Calculated properties

Task: estimate the LAK result for SeO3 (space group #114) (at a pressure of 4 GPa).
Answer: mean electron mass 0.53 m_e

Q: What does r²SCAN give for KYS2 (space group #194)?
A: The mean electron mass is 0.60 m_e.

Q: What does r²SCAN give for CsK2Au3As2 (space group #166)?
A: The mean electron mass is 0.25 m_e.

Task: estimate the SCAN result for MgLaLuO4 (space group #39).
Answer: mean electron mass 1.21 m_e

Task: estimate the r²SCAN+rVV10 result for C14H10N4O3 (space group #2).
Answer: mean electron mass 9.00 m_e

Q: What does r²SCAN+rVV10 give for Ga3AsTe2Se (space group #8)?
A: The mean electron mass is 0.14 m_e.

Q: What does PBEsol give for ScAlO3 (space group R-3)?
A: The mean electron mass is 2.51 m_e.

Q: What does r²SCAN+rVV10 give for Cs2HgGeCl6 (space group #225)?
A: The mean electron mass is 0.24 m_e.